Computed values

TiRhIn5 (P4/mmm); r2SCAN; states at the Fermi level per eV per atom of its element (Ti 3d): 1.70; states at the Fermi level per eV per atom of its element (Rh 4d): 0.34; states at the Fermi level per eV per atom of its element (In 5s): 0.052; states at the Fermi level per eV per atom of its element (In 5p): 0.20
triclinic Cu2Fe3Ti(PO4)6 (#1); r2SCAN+U; states at the Fermi level per eV per atom of its element (Cu 3d): 0.055; states at the Fermi level per eV per atom of its element (Fe 3d): 0.091; states at the Fermi level per eV per atom of its element (Ti 3d): 0.007; states at the Fermi level per eV per atom of its element (P 3p): 0.002; states at the Fermi level per eV per atom of its element (O 2p): 0.16
tetragonal NiMnSe2 (nickel manganese selenide) (#123); r2SCAN+rVV10; states at the Fermi level per eV per atom of its element (Ni 3d): 0.20; states at the Fermi level per eV per atom of its element (Mn 3d): 0.048; states at the Fermi level per eV per atom of its element (Se 4p): 0.077
ICl5 (Pm); r2SCAN+rVV10; states at the Fermi level per eV per atom of its element (I 5p): 0.70; states at the Fermi level per eV per atom of its element (Cl 3p): 0.20
tetragonal Sc-Zr-Rh compound ScZr2Rh9 (#123); r2SCAN; states at the Fermi level per eV per atom of its element (Sc 3d): 0.55; states at the Fermi level per eV per atom of its element (Zr 4d): 0.61; states at the Fermi level per eV per atom of its element (Rh 4d): 0.78
UCoAl4 (P-62m); r2SCAN; states at the Fermi level per eV per atom of its element (U 6d): 0.30; states at the Fermi level per eV per atom of its element (U 5f): 1.65; states at the Fermi level per eV per atom of its element (Co 3d): 0.41; states at the Fermi level per eV per atom of its element (Al 3p): 0.13
Sc3HfZr4N8 (R-3m); r2SCAN; states at the Fermi level per eV per atom of its element (Sc 3d): 0.25; states at the Fermi level per eV per atom of its element (Hf 5d): 0.29; states at the Fermi level per eV per atom of its element (Zr 4d): 0.49; states at the Fermi level per eV per atom of its element (N 2p): 0.085
orthorhombic K-Mg-In compound KMg3In2 (#71); r2SCAN; states at the Fermi level per eV per atom of its element (In 5s): 0.051; states at the Fermi level per eV per atom of its element (In 5p): 1.35